{"compound": "rhombohedral Ti2O3(11-20)/orthorhombic La4O4Se3(010) interface", "method": "r2SCAN+rVV10", "remark": "this method failed a lab check: work of separation", "W_sep [J/m²]": 1.41}
{"compound": "orthorhombic MgSiN2(010)/hexagonal WS2(0001) interface", "method": "r2SCAN+rVV10", "W_sep [J/m²]": 0.358, "shortest interatomic distance across the interface [Å]": 2.94, "interfacial dipole shift [eV]": 0.0921}
{"compound": "P63/mmc MoSe2(0001) on I-42d ZnCN2(110)", "method": "r2SCAN+rVV10", "W_sep [J/m²]": 0.302, "shortest interatomic distance across the interface [Å]": 3.12, "interfacial dipole shift [eV]": -0.0532}
{"compound": "hexagonal BN(0001)/orthorhombic In4Te3(010) interface", "method": "r2SCAN+rVV10", "W_sep [J/m²]": 0.16, "shortest interatomic distance across the interface [Å]": 3.63, "interfacial dipole shift [eV]": -0.29}
{"compound": "hexagonal BeO(10-10)/hexagonal BaAl2O4(0001) interface", "method": "r2SCAN+rVV10", "W_sep [J/m²]": 2.45, "shortest interatomic distance across the interface [Å]": 1.63, "interfacial dipole shift [eV]": 1.32}
{"compound": "cubic Al(111)/hexagonal V2GaC(0001) interface, lattice match 2", "method": "r2SCAN+rVV10", "W_sep [J/m²]": 4.71, "shortest interatomic distance across the interface [Å]": 2.71, "contact potential V_c [eV]": -0.635}
{"compound": "CrOCl in bilayer form", "method": "r2SCAN+rVV10", "work of separation W_sep [J/m²]": 0.237, "tangential stiffness [GPa/nm]": 20.1, "z_min(upper-layer nuclei) − z_max(lower-layer nuclei) [Å]": 2.66}
{"compound": "Cd(0001) on YAlO3(100)", "method": "r2SCAN+rVV10", "remark": "this method failed a lab check: a work of adhesion's change between two substrates", "W_sep [J/m²]": 0.72, "W_ad (capped at 2γ_metal) [J/m²]": 0.72, "Young's contact angle [degrees]": 56}
{"compound": "cubic MgS(100)/cubic TiNiSn(100) interface", "method": "r2SCAN+rVV10", "W_sep [J/m²]": 1.22, "shortest interatomic distance across the interface [Å]": 2.32, "interfacial dipole shift [eV]": -0.87}
{"compound": "tetragonal Bi2O2Se(103)/orthorhombic Sr2Nb2O7(010) interface", "method": "r2SCAN+rVV10", "W_sep [J/m²]": 0.58, "shortest interatomic distance across the interface [Å]": 2.42, "interfacial dipole shift [eV]": 0.17}
{"compound": "Pm-3n V3Sb(100) on P63/mmc Ti(0001)", "method": "r2SCAN+rVV10", "W_sep [J/m²]": 4.20, "shortest interatomic distance across the interface [Å]": 2.18, "contact potential V_c [eV]": -1.02}
{"compound": "tetragonal BiOI(001)/hexagonal MoSe2(0001) interface", "method": "r2SCAN+rVV10", "W_sep [J/m²]": 0.26, "shortest interatomic distance across the interface [Å]": 3.83, "interfacial dipole shift [eV]": -0.03}
{"compound": "TiSi2(010) (Cmcm)/cubic CuS2(100) interface", "method": "r2SCAN+rVV10", "W_sep [J/m²]": 2.25, "shortest interatomic distance across the interface [Å]": 2.33, "contact potential V_c [eV]": -1.63}
{"compound": "cubic Na(110)/hexagonal AlB2(0001) interface", "method": "r2SCAN+rVV10", "W_sep [J/m²]": 1.86, "shortest interatomic distance across the interface [Å]": 2.55, "contact potential V_c [eV]": -3.12}
{"compound": "bilayer ScPSe4", "method": "r2SCAN+rVV10", "remark": "this method failed a lab check: work of separation", "work of separation W_sep [J/m²]": 0.249}
{"compound": "P4/nmm LaCuOSe(100) on Fm-3m SnTe(111)", "method": "r2SCAN+rVV10", "W_sep [J/m²]": 0.70, "shortest interatomic distance across the interface [Å]": 2.19, "interfacial dipole shift [eV]": -0.90}